Simulation summary

tetragonal BaLaMn₂Se₅ (P4/mmm) was studied in r2SCAN+rVV10, where its electron occupation of the 5p subshell per barium atom equals 6.0, its centre of gravity of the occupied Ba 5p states with respect to the Fermi energy equals -13.50 eV, its electron occupation of the 5d subshell per lanthanum atom equals 1.8, its electron occupation of the 4f subshell per lanthanum atom equals 0.2, its centre of gravity of the occupied La 4f states with respect to the Fermi energy equals -1.27 eV and its electron occupation of the 3d subshell per manganese atom equals 5.3.

Within r2SCAN with HSE06 band edges, a Sn_{Ca} center in cubic Ca₆SnO₈ (Fm3̄m) (remark: further charges may be stable) is found to have a ZPL energy for hole capture by the 0 charge state of 3.03 eV, an E_rel (h⁺ capture at q = 0) of 1.13 eV, a mean phonon energy of the q → q + 1 hole-capture transition with q = 0 of 53 meV, a lower limit of the Huang-Rhys parameter for hole capture at q = 0 of 21.1, a classical nonradiative hole-trapping barrier (defect charge 0 before capture) of 0.80 eV and a peak emission energy E_em for hole capture at charge 0 (if radiative) of 1.90 eV.